DFT-PBE gives ZnAl intermetallic (space group Pm-3m, #221) a unit-cell volume (2 atoms) of 32.68 Å³.

DFT-r2SCAN predicts that Ho6Ir2Au intermetallic (space group P-6, #174) has a unit-cell volume of 217.7 Å³ and a number of formula units Z of 1.

DFT-HSE06 predicts that LuZnFeO4 (lutetium zinc iron oxide) (space group R3m, #160) has a unit-cell volume (hexagonal axes, Z = 3) of 256.2 Å³.

DFT-HSE06 gives HgZn2S3 (space group Cmc21) a unit-cell volume (Z = 4) of 523.1 Å³.

DFT-HSE06 predicts that Cu2HgSiS4 (space group Pc, #7) has a unit-cell volume (16 atoms) of 314.0 Å³ and a volume per atom of 19.62 Å³.

DFT (LDA) predicts that FeCu2Ga (space group P4/mmm) has a unit-cell volume (Z = 1) of 45.14 Å³ and a volume per atom of 11.29 Å³.

DFT-HSE06 predicts that SnCoGe (tin cobalt germanide) (space group F-43m, #216) has a unit-cell volume (12 atoms) of 201.7 Å³.

r²SCAN+rVV10 gives Tl2Al(BO3)3 (space group C2/c, #15) a unit-cell volume of 601.2 Å³ and a number of atoms in the cell of 60.

DFT-r2SCAN gives Co2BeSi2 (space group P-3m1) a unit-cell volume (5 atoms) of 54.40 Å³ and a volume per atom of 10.88 Å³.

DFT-r2SCAN gives La6Gd2O11 (lanthanum gadolinium oxide) (space group Pm, #6) a unit-cell volume of 324.7 Å³, a number of atoms in the cell of 19 and a volume per atom of 17.09 Å³.

DFT-r2SCAN gives Sc2Mg3Sn3 intermetallic (space group P63/mcm, #193) a unit-cell volume of 385.4 Å³ and a number of formula units Z of 2.

DFT-PBEsol predicts that BaSrZr2O6 (space group P4/mmm) has a unit-cell volume (10 atoms) of 143.1 Å³.

PET-OMat-S (machine-learned potential) predicts that Hf8Co4SnSb3 (hafnium cobalt tin antimonide) (space group Cm, #8) has a unit-cell volume of 625.1 Å³ and a number of atoms in the cell of 32.

PET-OMAD-S (machine-learned potential) predicts that Pb4C3Ge (space group Amm2) has a unit-cell volume of 342.3 Å³, a number of formula units Z of 2 and a volume per atom of 21.40 Å³.

DFT-PBEsol gives BaSrBi2O6 (barium strontium bismuth oxide) (space group Cm, #8) a unit-cell volume of 319.3 Å³ and a number of formula units Z of 2.

DFT-r2SCAN gives Os4Al5 intermetallic (space group I4/mmm, #139) a unit-cell volume of 244.3 Å³ and a number of formula units Z of 2.